| crystal | method | result |
|---|---|---|
| monolayer WS2 on Y(10-10) | r²SCAN+rVV10 | unrelaxed separation energy per unit area 1.871 J m⁻²; interlayer distance 2.005 angstrom; WF of the contact 3.493 eV; vacuum level with the sheet relative to that without it 1.008 eV |
| ML Bi₂Te₃ supported on Ga (010) | r²SCAN+rVV10 | unrelaxed separation energy per unit area 0.675 J m⁻²; interlayer distance 2.495 angstrom; WF of the contact 4.848 eV |
| ML MoSSe (Se side down) supported on PdBi₂ | r²SCAN+rVV10 | unrelaxed separation energy per unit area 0.346 J m⁻²; interlayer distance 3.55 angstrom; WF of the contact 3.81 eV; vacuum level with the sheet relative to that without it 1.07 eV |
| monolayer MoSe2 on Tl(10-10) | r²SCAN+rVV10 | unrelaxed separation energy per unit area 0.417 J m⁻²; interlayer distance 3.03 angstrom; WF of the contact 3.67 eV; vacuum level with the sheet relative to that without it 0.555 eV |
| monolayer BiOI on Tl(0001) | r²SCAN+rVV10 | unrelaxed separation energy per unit area 0.359 J m⁻²; interlayer distance 3.361 angstrom; WF of the contact 3.591 eV; vacuum level with the sheet relative to that without it 0.605 eV |
| ML GaS supported on RhTe₂ | r²SCAN+rVV10 | unrelaxed separation energy per unit area 0.245 J m⁻²; interlayer distance 3.49 angstrom; WF of the contact 5.19 eV; vacuum level with the sheet relative to that without it -0.301 eV |
| ML BiOI supported on RuO₂ (110) | r²SCAN+rVV10 | unrelaxed separation energy per unit area 0.415 J m⁻²; interlayer distance 2.35 angstrom; WF of the contact 5.49 eV; vacuum level with the sheet relative to that without it -0.442 eV |
| ML phosphorene supported on MoSi₂ (110) | r²SCAN+rVV10 | unrelaxed separation energy per unit area 1.673 J m⁻²; interlayer distance 2.477 angstrom; WF of the contact 4.094 eV; vacuum level with the sheet relative to that without it 0.476 eV |